TaPt6Al (space group P4/mmm) | DFT-HSE06 | heat of formation: -0.89 eV atom⁻¹
Cs2MoO2S2 (space group #15) | DFT-HSE06 | calculated energy band gap: 3.37 eV
Ti6Mn5Co (space group #71) | DFT-r2SCAN | zz component of the Co electric-field-gradient tensor in its principal axis system: 0.50 ×10²¹ V/m² | Co quadrupolar asymmetry parameter η_Q: 0.62 | magnitude of the Co quadrupole coupling constant: 5.08 MHz | highest nuclear quadrupole resonance frequency of cobalt: 1.04 MHz
Rb2WO4 (space group C2/m) | r²SCAN shifted to the HSE06 gap | n(589 nm) at 39° from c: 1.71 | refractive index n_b at 589 nm: 1.72 | refractive index at 589 nm for light polarized at 13° to a: 1.73
β′-molybdenum trioxide | DD-r²SCANH | calculated largest spacing between adjacent energy levels near the Fermi level: 3.273 eV | calculated E_gap (HOMO-LUMO): 3.273 eV; vs measured: MoO3 (Pnma): optical gap = 3.05 eV (direct edge, optical spectra)
Cd3Hg3S2Te4 (space group #156) | r²SCANh | calculated lowest direct band-gap energy E_dir: 0.189 eV
strontium sulfate (space group #14) | DFT-r2SCAN | F_vib(50 K): 88 meV per atom | F_vib(100 K): 86 meV per atom | F_vib(200 K): 75 meV per atom | F_vib(298 K): 58 meV per atom | F_vib(600 K): -26 meV per atom | F_vib(1000 K): -190 meV per atom
Sr2Au9Bi (space group R-3m) | DFT-HSE06 | calculated electronic band gap E_g with SOC included: 0.00 eV
CaCuGe (space group #187), in the SrCuGe lattice | DFT-PBEsol | ρ_0λ within the basal plane: 11.52 10⁻¹⁶ Ω m²
Sc3MgFe8 (space group R3m) | DFT-r2SCAN | bulk elastic modulus: 114 GPa
TlTeS (space group Cmcm), at 4.5 GPa | HISS (remark: doubtful: it relaxed to a cell whose proportions differ from the given one's by over 8%) | density of states within about 0.2 eV of the Fermi energy: 0.115 states/eV per atom
strontium gallate (space group #14), p-type transport | r²SCAN+SOC (remark: The holes are so heavy that they may hop rather than move in bands, which the calculation assumes) | thermopower S with 1e+18 carriers/cm³ at 600 K: 744 uV/K | thermopower S with 1e+19 carriers/cm³ at 600 K: 545 uV/K | thermopower S with 1e+20 carriers/cm³ at 600 K: 345 uV/K | thermopower S with 1e+21 carriers/cm³ at 600 K: 132 uV/K